{"formula": "Zn2SnTe4", "sg": "P-42m", "xc": "r²SCAN+rVV10", "remark": "without LO-TO splitting", "highest zone-center phonon frequency [cm⁻¹]": 198}
{"formula": "Ta3W2", "sg": "I4/mmm", "xc": "DFT-r2SCAN", "states at the Fermi level [per eV per atom]": 0.86}